compound & theory & interface energy [J m⁻²] \\
\hline
BeCu deposited on zinc oxide (10-10) & DFT (r2SCAN) & -1.81 \\
Zr3Si2 deposited on silicon(111), with interfacial N & DFT (r2SCAN) & -0.06 \\